formula; space group; theory; result
Ta₂WPt; P4/nmm, tetragonal; r2SCAN; conventional cell volume (8 atoms) 134.2 Å³
BaSrZn₄; Immm, orthorhombic; PBEsol; "unit-cell volume 305.0 Å³; number of formula units Z 2"
tellurium; C2, monoclinic; vdW-DF-cx; "cell volume V (6 atoms) 198.7 Å³; volume per atom 33.12 Å³"
NbMoW₂; Imm2, orthorhombic; HSE06; conventional cell volume (16 atoms) 257.9 Å³
CeNiSb2; P4/nmm; r2SCAN+rVV10; "cell volume V (8 atoms) 185.7 Å³; volume per atom 23.21 Å³"
Mn₂PtAl; Pnma, orthorhombic; r2SCAN; unit cell volume (Z = 4) 230.9 Å³
KRuO₃; Pm3̄m, cubic; PBEsol; cell volume V (5 atoms) 57.33 Å³
BaZnBr4; I41/a; r2SCAN+rVV10; "unit-cell volume (Z = 4) 769.9 Å³; volume per atom 32.08 Å³"
RbNaMn2O4; P21; r2SCAN+U+rVV10; "unit cell volume 209.9 Å³; number of atoms in the cell 16"
Mg3AlGaO6; R3m; PBE; unit cell volume (hexagonal axes, Z = 3) 374.8 Å³
LiZn₂GaSe₄; I4̄2m, tetragonal; PBEsol+U; "unit cell volume 354.7 Å³; number of atoms in the cell 16"
SrSc₈Mg₂₃; P4/mmm, tetragonal; r2SCAN; "unit-cell volume 750.4 Å³; number of atoms in the cell 32; volume per atom 23.45 Å³"